First-principles data

[PET-MAD-S 1.6 (machine-learned potential)] CaMgF4 (space group Cmmm): unit cell volume = 159.7 Å³, number of formula units Z = 2, volume per atom = 13.31 Å³
[MS2] rock salt SrO (space group Fm-3m): volume of the unit cell = 137.0 Å³, number of atoms in the cell = 8
[optB86b-vdW] (SF6)(SeF6)11 (space group P-3): unit cell volume (Z = 1) = 1163 Å³, volume per atom = 13.85 Å³
[MACE-MPA-0+D3(BJ) (machine-learned potential)] ordered BaSe0.5S0.5 (space group P4/mmm): conventional cell volume (4 atoms) = 137.6 Å³, volume per atom = 34.41 Å³
[PET-OMat-S (machine-learned potential)] Zr5C2N3 (space group R-3m): volume of the unit cell (hexagonal axes, Z = 3) = 375.8 Å³
[MACE-MPA-0 (machine-learned potential)] Zr2Cu2GaAl (space group P-6m2): unit cell volume = 100.1 Å³, number of formula units Z = 1
[PET-OMat-S (machine-learned potential)] AgCu3Al (space group R3m): unit cell volume (hexagonal axes, Z = 3) = 207.2 Å³
[AM05] wurtzite InSb: volume of the unit cell (4 atoms) = 141.6 Å³
[r2SCAN] Y3Cu2Ga7 (space group R-3m): unit-cell volume (hexagonal axes) = 637.6 Å³, number of atoms in the cell = 36, volume per atom = 17.71 Å³
[Stillinger-Weber (force field)] Cd2HgS2Se (space group P3m1): unit cell volume = 155.3 Å³, number of formula units Z = 1, volume per atom = 25.89 Å³
[r2SCAN+rVV10] AmIBr (space group Pnma): cell volume V (12 atoms) = 377.2 Å³
[r2SCAN+SOC] YCuAl4Ge2 (space group R-3m): unit cell volume (hexagonal axes, 24 atoms) = 449.8 Å³, volume per atom = 18.74 Å³
[rigid-ion Morse (force field)] Sr2ZrSnO6 (space group Fm-3m): cell volume (Z = 4) = 556.5 Å³, volume per atom = 13.91 Å³
[PBEsol] HfZr2TaSi4 (space group Pmm2): volume of the conventional unit cell (8 atoms) = 135.9 Å³, volume per atom = 16.99 Å³
[MS-PBEl] PrVO3 (space group Pm-3m) (remark: doubtful): volume of the conventional unit cell (Z = 1) = 59.18 Å³
[MEAM (force field)] L12 PdCu3: unit-cell volume (4 atoms) = 48.19 Å³, volume per atom = 12.05 Å³